Simulation summary

Within r²SCAN+rVV10, PbMg(BO3)2 (R-3) is found to have a volume of the unit cell (hexagonal axes) of 301.2 Å³, a number of formula units Z of 3 and a volume per atom of 10.04 Å³. CdI2-type FeBr2 (P-3m1) was studied in LDA, where its volume of the unit cell (3 atoms) equals 66.50 Å³.